Simulation summary

Formula & Space group & Theory & Isochoric heat capacity C$_{V}$ at T = 50 K [J/(mol K)] & Isochoric heat capacity C$_{V}$ at T = 100 K [J/(mol K)] & Isochoric heat capacity C$_{V}$ at T = 200 K [J/(mol K)] & Isochoric heat capacity C$_{V}$ at T = 298 K [J/(mol K)] & Isochoric heat capacity C$_{V}$ at T = 600 K [J/(mol K)] & Isochoric heat capacity C$_{V}$ at T = 1000 K [J/(mol K)] & experimental value \\
\hline
rhombohedral MgIn$_{2}$Te$_{4}$ & No. 166 & r2SCAN+rVV10 & 85.4 & 135.1 & 162.4 & 168.7 & 172.9 & 174.3 & - \\
Pt2IrO6 & C2/m & r2SCAN+rVV10 & 22.5 & 53.1 & 114.3 & 157.5 & 203.4 & 216.9 & - \\
trigonal Na$_{2}$CdTeS & No. 156 & r2SCAN+rVV10 & 48.5 & 88.5 & 113.0 & 119.0 & 123.5 & 124.0 & - \\
monoclinic Ba$_{6}$Te$_{3}$Se$_{2}$S & No. 12 & r2SCAN+rVV10 & 170 & 254 & 287 & 294 & 298 & 299 & - \\
trigonal MgBr$_{2}$ & No. 164 & r2SCAN+rVV10 & 27.3 & 51.3 & 66.9 & 71.1 & 73.8 & 74.4 & heat capacity 73.16 J/(mol K) (298.15 K) \\
rhombohedral CsBe$_{2}$(BO$_{3}$)F$_{2}$ & No. 155 & r²SCAN & 34.2 & 63.9 & 108.0 & 140.4 & 190.8 & 210.6 & - \\
Rb2TiF6 & P63mc & r²SCAN & 72.0 & 120.6 & 170.1 & 193.5 & 215.1 & 221.4 & - \\
Ag2Ga2TeSe3 & C2 & r2SCAN+rVV10 & 85.6 & 144.0 & 181.6 & 191.2 & 197.6 & 198.4 & - \\